| formula | space group | theory | remark | total magnetization [μB per formula unit] |
|---|---|---|---|---|
| ZrNi₂Si | P6₃/mmc | r²SCAN | the magnetic order is undecided | 0.2 |
| V₄Mn₃PbO₁₂ | Im-3 | LDA | another spin order may be lower | 18.48 |
| Ruddlesden-Popper ZrSr₂O₄ | - | r²SCAN+rVV10 | - | 0.00 |
| CuNi₉Ta₂ | P4/mmm | r²SCAN | the magnetic order is undecided | 0.44 |
| Hf₁₂HgTl₂Pb₄B₆Bi₃ | P-6m2 | r²SCAN+rVV10 | - | 0.00 |
| ZnTiSiO5 | Cc | r²SCAN | - | 0.00 |
| cerium tetraboride | P4/mbm | HSEsol | - | 0.9 |
| AuYBaTe₃ | Cmcm | r²SCAN | - | 0.00 |
| EuPdH3 | Pm-3m | GGA-PBE | - | 6.95 |
| CoAc₂LuO₆ | R-3 | r²SCAN+U | - | 0.00 |
| Pt₇Cr | I4/mmm | WC | doubtful; another spin order may be lower | 2.53 |
| TaZrO₄ | P2₁/c | r²SCAN+rVV10 | the magnetic order is undecided | 0.5 |
| NiEuSi₃ | I4mm | r²SCAN | - | 6.66 |
| Mn₂Zn₂N | Cmmm | GGA-PBE | - | 0.00 |
| MnK₂Cl₂F₂ | I4/mmm | r²SCAN+U | - | 0.00 |
| FeRb₆O₄ | P6₃mc | r²SCAN | - | 0.00 |